Calculated properties

formula & symmetry & system & method & result \\
\hline
monoclinic Ag$_2$Ga$_2$GeO$_6$ & C2/m & T/K = 600 & DFT-r2SCAN & median mean free path of heat-carrying phonons 27 nm; thermal-conductivity-weighted median phonon group velocity 3.9 km/s; median lifetime of heat-carrying phonons 7.5 ps \\
rhombohedral Y$_3$VO$_6$ & R$\bar{3}$ & - & DFT-HSE06 & calculated smallest direct gap 3.11 eV \\
hexagonal Mg$_4$RhPdSi$_2$ & P$\bar{6}$m2 & - & DFT-r2SCAN & reflectivity for light of wavelength 450 nm 49 %; reflectivity for light of wavelength 550 nm 49 %; reflectivity for light of wavelength 633 nm 53 %; reflectivity for light of wavelength 650 nm 52 % \\
Ca2PtSnO6 & P21/c & V on Sn's site & r2SCAN with HSE06 band edges & unpaired electron count at charge +1 0.00; unpaired electron count at charge 0 1; unpaired electron count at charge -1 2 \\